{"formula": "C14H18Cu2N2O14", "sg": "P-1", "xc": "r2SCAN+rVV10", "electron density of states mass [m_e]": 26, "effective density of conduction states at 300 K [per cm³]": 3.4e+21, "distance to the next conduction band of its spin [eV]": 0.60, "hole mass [m_e]": 39, "hole mass within layers [m_e]": 34, "hole density of states mass [m_e]": 16}
{"formula": "orthorhombic Sr3P4(110) with a cubic ZnSe(110) overlayer, coincidence cell 2", "xc": "r2SCAN+rVV10 with HSE06 band edges", "valence offset (film less substrate) [eV]": -1.21, "conduction offset (film less substrate) [eV]": -0.365}
{"formula": "BaNi3Sb2", "sg": "C2/m, No. 12", "xc": "r²SCAN", "permittivity at 633 nm (ε1)": 0.55, "permittivity at 633 nm (ε2)": 11}
{"formula": "AtClGa", "sg": "C2/m, No. 12", "xc": "r2SCAN+rVV10", "energy above hull [meV/atom]": 5, "density [g/cm³]": 4.99, "formation energy with spin-orbit coupling [eV/atom]": -0.737}
{"formula": "As4CaWZn2", "sg": "I-42m, No. 121", "xc": "HISS", "remark": "doubtful", "computed smallest direct gap [eV]": 0.671}
{"formula": "AgF5Zn2", "sg": "Cmcm, No. 63", "xc": "HSE06", "electronic permittivity": 2.42, "refractive index": 1.56, "birefringence": 0.009, "reflectance below the gap": 0.047, "electronic polarisability [Å³ per formula unit]": 7.91}
{"formula": "Ag2S5Sr2U", "sg": "C2/m, No. 12", "xc": "r²SCAN", "net magnetic moment [μB per atom]": 0.20}
{"formula": "Nb3B4", "sg": "Immm", "case": "dilute S solute", "xc": "r²SCAN", "remark": "it replaces B; with a chemical potential of -0.75 eV for the replaced atom", "heat of solution from its element [eV]": 2.46}
{"formula": "Ag3Au3Li", "sg": "P63/m, No. 176", "xc": "r²SCAN", "net magnetic moment [μB per atom]": 0.00}
{"formula": "OSnZn", "sg": "P3m1, No. 156", "xc": "r2SCAN+rVV10", "formation energy [eV per atom]": -1.02}
{"formula": "Pb2Cd2S3Te", "sg": "Amm2", "xc": "HSE06", "formation energy [eV per atom]": -0.47}
{"formula": "SiTi3", "sg": "Pmmn, No. 59", "xc": "PBEsol", "resistivity at 300 K [μΩ cm]": 65.8}
{"formula": "FePtSb2Zr2", "sg": "I-42d, No. 122", "xc": "r²SCAN", "energy above hull [meV/atom]": 0.0, "cohesive energy [eV/atom]": 5.30, "density [g/cm³]": 9.28, "formation energy with spin-orbit coupling [eV/atom]": -0.819}
{"formula": "AgInS2", "sg": "Pna21", "xc": "r²SCAN", "remark": "signs depend on the cell's orientation", "electrons' part of the Pockels coefficient (r33) [pm/V]": -1.38, "electrons' part of the Pockels coefficient (r23) [pm/V]": 0.55, "electrons' part of the Pockels coefficient (r13) [pm/V]": 0.52, "electrons' part of the Pockels coefficient (r51) [pm/V]": 0.51, "electrons' part of the Pockels coefficient (r42) [pm/V]": 0.54}
{"formula": "disilicon dinitride oxide (Si2N2O)", "sg": "Cmc21, No. 36", "case": "V_Si–V_O", "xc": "HSE06", "metastable transition level above valence band (+1/0) [eV]": 1.44, "metastable transition level below conduction band (+1/0) [eV]": 5.17}
{"formula": "stannite copper zinc tin sulfide", "case": "point defect Ru_Sn, 1/4 substitution", "xc": "r2SCAN+rVV10", "computed widest gap near the Fermi level [eV]": 0.336, "computed gap between filled and empty levels [eV]": 0.336}